First-principles data

We ran HSE06 hybrid DFT on SnGeSi4 in R-3m (temperature: 300) and found that its 4ph share of the total scattering rate of heat-carrying phonons at 300 K (HSE06 phonon BTE) is 9.2 % and its Λ50 at 300 K (phonon BTE, HSE06) is 127.6 nm.

We ran r2SCAN+U on triclinic Cu2FeSbO6 in No. 1 and found that its V/N is 11 A^3/atom.

When tetragonal Sr2MgNi4Sn3 in No. 115 is calculated with r2SCAN meta-GGA, the EFG Vzz (Sr) is 1.39 ×10²¹ V/m², the strontium electric field gradient (EFG) asymmetry parameter is 0.60, the magnitude of the Sr quadrupole coupling constant is 10.2 MHz, the highest pure quadrupole resonance frequency of strontium is 1.66 MHz, the EFG Vzz (Mg) is 1.01 ×10²¹ V/m² and the magnesium electric field gradient (EFG) asymmetry parameter is 0.00.

We ran r2SCANh on Zn4SbSe2Br in I-42m and found that its calculated minimum vertical gap between the valence and conduction bands is 2.06 eV, its calculated band gap with SOC is 1.83 eV, its density ρ is 5.08 g/cc and its formation energy with respect to competing phases is 41 meV per atom.

We ran r2SCAN + spin-orbit coupling on p-type carriers in triclinic BiAlBr6 in No. 2 and found that its thermoelectric power at 600 K and a carrier density of 1e+18 cm⁻³ is 735 μV/K, its thermoelectric power at 600 K and a carrier density of 1e+19 cm⁻³ is 537 μV/K, its thermoelectric power at 600 K and a carrier density of 1e+20 cm⁻³ is 339 μV/K and its thermoelectric power at 600 K and a carrier density of 1e+21 cm⁻³ is 146 μV/K.

When AlPS4 in P222 is calculated with r2SCAN+rVV10 and r2SCAN, the centre of the most intense infrared absorption band is 450 1/cm, the band strength A of the most intense IR absorption is 743 km/mol, the total infrared absorption intensity is 1971 km/mol and the max. polar LO freq. is 604 1/cm.

When rhombohedral YAuS2 in No. 166 is calculated with r2SCAN+rVV10, the E_above_hull is 78 meV per atom, the cohesion energy is 5.04 eV atom⁻¹, the density ρ is 5.53 g/cc and the formation enthalpy with spin-orbit coupling is -1.447 eV atom⁻¹.

When monoclinic MgMn2Si4O12 in No. 5 is calculated with HSE06 hybrid DFT, the calculated bandgap is 3.0 eV.